formula & symmetry & system & functional & remark & result \\
\hline
Ho2Na3PrSe6 & C2/m & - & r2SCAN+rVV10 & - & electron band mass 0.50 m₀ \\
AuCu3Ga4Y2 & P-4m2 & - & r2SCAN & - & nearest-neighbour Cu–Ga distance 2.34 Å; nearest-neighbour Au–Ga distance 2.53 Å; nearest-neighbour Y–Ga distance 3.14 Å \\
GeSc2Se4 & Fd-3m & As_Ge & r2SCAN+rVV10 with HSE06 band edges & further charges may be stable & FWHM at room temperature of the luminescence from electron capture by a centre of charge +1 0.25 eV \\
AsCd2P3Sn2 & C2 & - & r2SCAN+rVV10 & without LO-TO splitting & highest optical phonon frequency at Γ 342 cm-1 \\
Na2ZnPbSn4 & Cc & temperature: 600, bands: hse06, carriers: holes, doping: 19 & strained cells' stresses (r2SCAN) & - & longitudinal elastic stiffness given to AMSET 61 GPa \\
Fe4Gd4O11 & P1 & - & r2SCAN+U & - & calculated minimum vertical gap between the valence and conduction bands 1.34 eV \\
Co3W & Pmmn & - & r2SCAN & - & density of states at the Fermi energy 0.68 per eV per atom \\
SSeTl2 & Fmmm & - & r2SCAN+rVV10 & - & electron DOS effective mass 0.43 m₀; conduction band effective density of states N_c at room temperature 7.2e+18 cm^-3; ΔE to next CB 1.36 eV; effective mass of holes 0.47 m₀; density of states effective mass of holes 0.55 m₀; 300 K effective density of valence-band states N_V 1e+19 cm^-3 \\
Al3O7Ta & C222_1 & - & MACE-MPA-0 (machine-learned potential) & - & E_form -2.74 eV per atom \\
chalcopyrite CuInTe2(110)/rhombohedral RbPrSe2(10-14) stack & - & - & r2SCAN+rVV10 & - & work of separation W_sep 0.44 J/m²; smallest cross-interface atomic separation 2.46 Å; interface dipole potential 1.27 eV \\
AsCl6Cs2Na & Fm-3m & - & r2SCAN+rVV10 & - & occupation n_5p per Cs atom 6.0; occupied Cs 5p band centre relative to the VBM -6.49 eV; occupation n_4s per As atom 2.0; occupied As 4s band centre relative to the VBM -8.93 eV; occupation n_4p per As atom 2.2; occupation n_3p per Cl atom 5.6 \\
HfMn4Sn & F-43m & - & r2SCAN & - & Hf-site V_zz -6.58 ×10²¹ V/m²; Hf-site field-gradient asymmetry parameter 0.00; magnitude of C_Q(Hf) 536 MHz; highest Hf NQR frequency 115 MHz; Mn-site V_zz -5.55 ×10²¹ V/m²; Mn-site field-gradient asymmetry parameter 0.50 \\
V8Ga2P & C2/m & - & r2SCAN & - & Ga-site V_zz 2.26 ×10²¹ V/m²; Ga-site field-gradient asymmetry parameter 0.45; magnitude of C_Q(Ga) 9.33 MHz; highest Ga NQR frequency 4.82 MHz; P-site V_zz -2.23 ×10²¹ V/m²; P-site field-gradient asymmetry parameter 0.96 \\
HfTi2Si2 & P4/mbm & - & r2SCAN & - & interband imaginary permittivity ε″ at 0.5 eV 42; interband imaginary permittivity ε″ at 0.75 eV 35; interband imaginary permittivity ε″ at 1 eV 25; interband imaginary permittivity ε″ at 1.25 eV 23; interband imaginary permittivity ε″ at 1.5 eV 21; interband imaginary permittivity ε″ at 2 eV 19 \\
W2NiP glass & - & - & r2SCAN & a learned potential made the glass & harmonic phonon specific heat at 100 K 0.124 J g⁻¹ K⁻¹; harmonic phonon specific heat at 150 K 0.160 J g⁻¹ K⁻¹; harmonic phonon specific heat at 200 K 0.180 J g⁻¹ K⁻¹; harmonic phonon specific heat at 250 K 0.192 J g⁻¹ K⁻¹; harmonic phonon specific heat at room temperature 0.199 J g⁻¹ K⁻¹; harmonic phonon specific heat at 400 K 0.207 J g⁻¹ K⁻¹ \\
PtCrO4 & I41md & - & r2SCAN & - & interband imaginary permittivity ε″ at 0.5 eV 11; interband imaginary permittivity ε″ at 0.75 eV 4.3; interband imaginary permittivity ε″ at 1 eV 2.7; interband imaginary permittivity ε″ at 1.25 eV 2.1; interband imaginary permittivity ε″ at 1.5 eV 1.8; interband imaginary permittivity ε″ at 2 eV 2.2 \\